crystal	space group	theory	remark	result
zirconium disulfide (0001) [P-3m1]/calcium scandate (001) [Pnma] interface	-	r²SCAN+rVV10 with HSE06 band edges	-	ΔE_v (ZrS2 relative to CaSc2O4) 0.07 eV; ΔE_c (ZrS2 relative to CaSc2O4) -3.46 eV
Fe2IrPt	I4/mmm	r2SCAN meta-GGA	metallic, and in good metals electrons carry most of the heat	B/G 2.14; P-wave velocity V_P 5.00 km/s; transverse sound velocity 2.68 km/s; average sound velocity 3.00 km/s; Debye temperature θ_D 374 K; κ_min 1.0 W/m-K